Calculated properties

We ran r2SCAN on Au<sub>6</sub>MgSc<sub>2</sub> (C2/m, No. 12) and found that its interband contribution to ε<sub>2</sub> at 0.5 eV is 71, its interband contribution to ε<sub>2</sub> at 0.75 eV is 37, its interband contribution to ε<sub>2</sub> at 1 eV is 23, its interband contribution to ε<sub>2</sub> at 1.25 eV is 18, its interband contribution to ε<sub>2</sub> at 1.5 eV is 14 and its interband contribution to ε<sub>2</sub> at 2 eV is 15.
When Y2CuZn3 (Pmm2) is calculated with r2SCAN, the interband contribution to ε<sub>2</sub> at 3 eV is 4.5 and the interband contribution to ε<sub>2</sub> at 5 eV is 8.6.
When Al<sub>9</sub>Sc<sub>2</sub>Ta (P4/mmm, No. 123) is calculated with r2SCAN, the interband contribution to ε<sub>2</sub> at 3 eV is 18 and the interband contribution to ε<sub>2</sub> at 5 eV is 12.
We ran r2SCAN on Y3Rh2Sn3 (P-62m) and found that its interband contribution to ε<sub>2</sub> at 0.5 eV is 67, its interband contribution to ε<sub>2</sub> at 0.75 eV is 55, its interband contribution to ε<sub>2</sub> at 1 eV is 39, its interband contribution to ε<sub>2</sub> at 1.25 eV is 30, its interband contribution to ε<sub>2</sub> at 1.5 eV is 25 and its interband contribution to ε<sub>2</sub> at 2 eV is 15.
We ran r2SCAN on AgPt<sub>4</sub> (I4/mmm, No. 139) and found that its interband contribution to ε<sub>2</sub> at 3 eV is 12 and its interband contribution to ε<sub>2</sub> at 5 eV is 4.6.
When Mo<sub>5</sub>Pt<sub>3</sub> (Cmmm, No. 65) is calculated with r2SCAN, the interband contribution to ε<sub>2</sub> at 0.5 eV is 132, the interband contribution to ε<sub>2</sub> at 0.75 eV is 91, the interband contribution to ε<sub>2</sub> at 1 eV is 67, the interband contribution to ε<sub>2</sub> at 1.25 eV is 55, the interband contribution to ε<sub>2</sub> at 1.5 eV is 43 and the interband contribution to ε<sub>2</sub> at 2 eV is 33.
We ran r2SCAN on Ag<sub>2</sub>CuMg<sub>3</sub> (P4/mmm, No. 123) and found that its interband contribution to ε<sub>2</sub> at 3 eV is 3.8 and its interband contribution to ε<sub>2</sub> at 5 eV is 2.5.
We ran r2SCAN on AuCu<sub>4</sub> (Immm, No. 71) and found that its interband contribution to ε<sub>2</sub> at 3 eV is 6.6 and its interband contribution to ε<sub>2</sub> at 5 eV is 6.0.
We ran r2SCAN on In<sub>2</sub>PdSc (Cmcm, No. 63) and found that its interband contribution to ε<sub>2</sub> at 0.5 eV is 45, its interband contribution to ε<sub>2</sub> at 0.75 eV is 34, its interband contribution to ε<sub>2</sub> at 1 eV is 33, its interband contribution to ε<sub>2</sub> at 1.25 eV is 30, its interband contribution to ε<sub>2</sub> at 1.5 eV is 26 and its interband contribution to ε<sub>2</sub> at 2 eV is 16.
When PtCu9Au2 (P4/mmm) is calculated with r2SCAN, the interband contribution to ε<sub>2</sub> at 0.5 eV is 113, the interband contribution to ε<sub>2</sub> at 0.75 eV is 90, the interband contribution to ε<sub>2</sub> at 1 eV is 29, the interband contribution to ε<sub>2</sub> at 1.25 eV is 18, the interband contribution to ε<sub>2</sub> at 1.5 eV is 15 and the interband contribution to ε<sub>2</sub> at 2 eV is 12.
When hexagonal GaTa4GeC2 (P-6m2) is calculated with r2SCAN, the interband contribution to ε<sub>2</sub> at 3 eV is 16 and the interband contribution to ε<sub>2</sub> at 5 eV is 11.
We ran r2SCAN on CoGe<sub>2</sub>Ni<sub>9</sub> (P4/mmm, No. 123) and found that its interband contribution to ε<sub>2</sub> at 0.5 eV is 62, its interband contribution to ε<sub>2</sub> at 0.75 eV is 85, its interband contribution to ε<sub>2</sub> at 1 eV is 81, its interband contribution to ε<sub>2</sub> at 1.25 eV is 62, its interband contribution to ε<sub>2</sub> at 1.5 eV is 44 and its interband contribution to ε<sub>2</sub> at 2 eV is 25.